Simulation summary

Q: What does r2SCAN give for MoV12Si3 in Pmmm, #47?
A: The absorptive part ε_2 of the interband dielectric function averaged from 800 to 2500 nm is 71.